Simulation summary

crystal; space group; functional; result
Mn3NbRu3Ta2Ti3; Cmm2; SOGGA; "conventional cell volume (24 atoms) 334.9 Å³; volume per atom 13.95 Å³"
6H-rubidium manganese trichloride; -; r2SCAN+U+rVV10; conventional cell volume (30 atoms) 777.9 Å³
Cl8GeSn2; P21/c; rVV10; "conventional cell volume 577.7 Å³; number of formula units Z 2"
CdLa2Li; Fm-3m; r2SCAN; "conventional cell volume 481.6 Å³; number of formula units Z 4"
Br3Cl3Cs2KMo; Fmm2; HSE06; conventional cell volume (40 atoms) 1410 Å³
B2BaLaPd8; P6/mmm; r2SCAN; "conventional cell volume 203.4 Å³; number of atoms in the cell 12"
CsAgHfTe3; Cmcm; r2SCAN+rVV10; conventional cell volume (Z = 4) 789.8 Å³
ordered AlP0.5As0.5; P-4m2; PBEsol; conventional cell volume (8 atoms) 173.3 Å³
Au3Ca2Ga4Mg; P-4m2; r2SCAN; "conventional cell volume 203.8 Å³; number of atoms in the cell 10"
Cs4CuHgO4; C2/c; r2SCAN+rVV10; "conventional cell volume 1072 Å³; number of atoms in the cell 40"
CuS (copper(II) sulfide); R-3m; r2SCAN+rVV10; "conventional cell volume (hexagonal axes, Z = 6) 205.1 Å³; volume per atom 17.09 Å³"
CaNi2SrZn; Imm2; PET-OMat-S (machine-learned potential); conventional cell volume (10 atoms) 206.3 Å³
Bi4Te3; R-3m; r2SCAN+D3(BJ); "conventional cell volume (hexagonal axes, Z = 6) 1472 Å³; volume per atom 35.04 Å³"
BaSe4Y2; Pnma; r2SCAN+rVV10; "conventional cell volume 803.9 Å³; number of formula units Z 4"
AlNbO3; P-1; r2SCAN; "conventional cell volume 430.0 Å³; number of formula units Z 8; volume per atom 10.75 Å³"
HfRu6Sn; P4/mmm; PBEsol; conventional cell volume (Z = 1) 118.9 Å³
Th3N4 (thorium(IV) nitride); R-3m; r2SCAN-L; "conventional cell volume (hexagonal axes) 357.4 Å³; number of atoms in the cell 21"
SrGe (strontium monogermanide); P21/m; MACE-MPA-0 (machine-learned potential); conventional cell volume (4 atoms) 116.7 Å³
ordered V3W0.5Mo0.5; P4/mmm; PBEsol; "conventional cell volume 109.0 Å³; number of atoms in the cell 8"
Hf4PtS8Se2; Cm; PBE+D3(BJ); "conventional cell volume (30 atoms) 647.3 Å³; volume per atom 21.58 Å³"
SrPt2B2C; I4/mmm; r2SCAN; "conventional cell volume 161.4 Å³; number of formula units Z 2"
AlGeP; P3m1; r2SCAN; conventional cell volume (Z = 2) 128.3 Å³
C3GeSi3Sn; Pm; PET-OMat-S (machine-learned potential); "conventional cell volume 113.5 Å³; number of atoms in the cell 8; volume per atom 14.19 Å³"
NiSr8; I-4m2; r2SCAN; "conventional cell volume 1823 Å³; number of atoms in the cell 36"